We ran DFT-r2SCAN on Li3Ni2H7 (space group I4/mmm) and found that its resistivity times mean free path along worst axis is 191 ×10⁻¹⁶ Ω m².